{"formula": "LaOsSi₃", "sg": "I4mm, no. 107", "xc": "PET-OMat-S (machine-learned potential)", "unit cell volume [Å³]": 184.7, "number of atoms in the cell": 10}
{"formula": "MgMn₂Ir", "sg": "Ama2, no. 40", "xc": "DFT (PBE)", "remark": "not the ground state", "unit cell volume [Å³]": 241.1, "number of atoms in the cell": 16}
{"formula": "Be₃HgTe₄", "sg": "P4̄3m, no. 215", "xc": "PET-OMAD-S (machine-learned potential)", "unit-cell volume (8 atoms) [Å³]": 199.8, "volume per atom [Å³]": 24.98}
{"formula": "Sc₂ZrNiCu₂Ga₃", "sg": "Amm2, no. 38", "xc": "r2SCAN meta-GGA", "unit cell volume (18 atoms) [Å³]": 285.7}
{"formula": "HBO₂ (metaboric acid)", "sg": "R3, no. 146", "xc": "r2SCAN+rVV10", "volume of the conventional unit cell (hexagonal axes, Z = 9) [Å³]": 261.7, "volume per atom [Å³]": 7.270}
{"formula": "Ba3RuO5", "sg": "Immm", "xc": "SevenNet-0 (machine-learned potential)", "cell volume [Å³]": 311.0, "number of atoms in the cell": 18}
{"formula": "TlSbO3", "sg": "P-31c", "xc": "r2SCAN+rVV10", "volume of the unit cell (Z = 4) [Å³]": 344.6}
{"formula": "Ga₂TeSe", "sg": "P6̄m2, no. 187", "xc": "PET-OMat-S+D3(BJ) (machine-learned potential)", "cell volume [Å³]": 217.6, "number of formula units Z": 2}
{"formula": "Sm₂AlGe₃", "sg": "Pnma, no. 62", "xc": "r2SCAN meta-GGA", "unit cell volume (Z = 4) [Å³]": 529.0, "volume per atom [Å³]": 22.04}
{"formula": "Cu2HgSiSeS2Te", "sg": "Cm", "xc": "SevenNet-l3i5 (machine-learned potential)", "volume of the unit cell (16 atoms) [Å³]": 365.5}
{"formula": "Al₂WO₆", "sg": "P3̄1m, no. 162", "xc": "r2SCAN+U", "unit cell volume (9 atoms) [Å³]": 83.70}
{"formula": "La₂Co₃O₇", "sg": "P2₁, no. 4", "xc": "r2SCAN meta-GGA", "unit cell volume [Å³]": 331.2, "number of atoms in the cell": 24}
{"formula": "BAs (boron arsenide)", "sg": "Fmm2, no. 42", "xc": "DFT-LDA", "volume of the unit cell (8 atoms) [Å³]": 145.4}
{"formula": "BaMgO₂", "sg": "P4/mmm, no. 123", "xc": "r2SCAN meta-GGA", "volume of the unit cell (4 atoms) [Å³]": 66.85}
{"formula": "rock-salt CdS", "sg": "Fm-3m", "xc": "DFT (PBE)", "conventional cell volume (8 atoms) [Å³]": 166.8}
{"formula": "NaCaPuBr₆", "sg": "P3̄1c, no. 163", "xc": "r2SCAN+U", "cell volume [Å³]": 611.3, "number of formula units Z": 2, "volume per atom [Å³]": 33.96}
{"formula": "CoGaSn2Sb3", "sg": "Cm", "xc": "r2SCAN+rVV10", "volume of the conventional unit cell (70 atoms) [Å³]": 1656}
{"formula": "Ca₉Sb₂(BO₃)₃As", "sg": "P6₃/mcm, no. 193", "xc": "r2SCAN meta-GGA", "cell volume V [Å³]": 853.9, "number of formula units Z": 2, "volume per atom [Å³]": 17.79}
{"formula": "NbSi₂ (niobium disilicide)", "sg": "P6/mmm, no. 191", "xc": "DFT (PBE)", "unit cell volume [Å³]": 44.79, "number of formula units Z": 1, "volume per atom [Å³]": 14.93}
{"formula": "InGa2AlO6", "sg": "C2/c", "xc": "r2SCAN meta-GGA", "unit-cell volume (40 atoms) [Å³]": 440.4}
{"formula": "PdHF₆", "sg": "C2/m, no. 12", "xc": "rev-vdW-DF2", "conventional cell volume (16 atoms) [Å³]": 191.6, "volume per atom [Å³]": 11.97}
{"formula": "CaHo₃Ni₄B₁₆", "sg": "I4mm, no. 107", "xc": "DFT (PBEsol)", "cell volume V [Å³]": 470.4, "number of atoms in the cell": 48}
{"formula": "Ti₂Ge", "sg": "Fmmm, no. 69", "xc": "PET-OMat-S (machine-learned potential)", "cell volume V [Å³]": 391.0, "number of atoms in the cell": 24}
{"formula": "BiCd₂SbI₄", "sg": "P2/m, no. 10", "xc": "r2SCAN+rVV10", "volume of the conventional unit cell (Z = 2) [Å³]": 581.6}